Simulation summary

AuPt3Sn6 in R-3m by DFT-r2SCAN → wavelength of the reflectance dip 630 nm, reflectivity at the bottom of the spectral dip 58 %
NaPdPaTe3 in Cmcm by DFT-HSE06 → theoretical bandgap energy 0.94 eV
CoNiPt4 in P4/nmm by DFT-PBEsol → net spin moment 0.68 μB/atom
Cu2SnTe3 in Imm2, +1.6% biaxial strain in the (001) plane by DFT (LDA) → lowest Γ-point phonon frequency excluding acoustic modes (imaginary reported as negative) 46.03 cm-1
AgAu2InPd in P3m1 by r²SCAN+rVV10 → volume 19.2 Å³/atom
AuLa2NNi in P4/mmm by DFT-r2SCAN → width of the hyperbolic region 0.00 eV, mean imaginary dielectric constant ε₂ due to interband transitions at wavelengths of 800 to 2500 nm 21
CdCu2S2Se2Si in C2, substitutional fluorine impurity at the selenium site, in the growth that favours it most by r²SCAN with HSE06 band edges (remark: further charges may be stable) → ΔH_f (E_F = E_VBM + E_g/2) 1.47 eV
amorphous In2O3, interstitial N, mean over sites by DFT-HSE06 (remark: this method failed its lab check; a learned potential made the glass; often metastable) → (-/3-) defect level above the top of the valence band 2.60 eV, (-/3-) defect level below the bottom of the conduction band -0.50 eV
As2CuTm(001) surface in P4/nmm, terminated by a half layer of As over Tm by DFT-r2SCAN → work function Φ 5.10 eV
NiPdTi4 in P4/mmm by DFT-r2SCAN → lowest Γ-point phonon frequency excluding acoustic modes (imaginary reported as negative) 110.2 cm-1
C3H7O5P in P2_1/c by r²SCAN+rVV10 → oxygen 2p occupation number per atom 4.9, band center ε_2p − E_VBM of occupied O states -3.14 eV
Ge2NiPd2Ti in P-4m2 by SCAN → electronic DOS in a window of about ±0.2 eV centered on the Fermi energy 1.044 states/eV per atom
GeS4Sc2 in R-3m by r²SCAN+D3(BJ) → ΔE_f -0.97 eV per atom
As4CdIn4Se in R3m, at 300 K by r²SCAN+rVV10 → force from third-order IFCs as % of that from second-order IFCs at classical thermal displacements 19, four-phonon share of heat-carrying phonon scattering in per cent 24, percentage contribution of tunneling to thermal conductivity 1
Ca2Pd3Si4Zn in P-4m2 by DFT-r2SCAN → DOS at the Fermi level 0.35 per eV per atom
GeSeTe, sheet, -1% biaxial strain in its plane by vdW-DF-cx → electronic DOS in a window of about ±0.2 eV centered on the Fermi energy 0.708 states/eV per atom, strain energy per atom 1.954 meV per atom, average in-plane stress (tensile positive) -0.663 N/m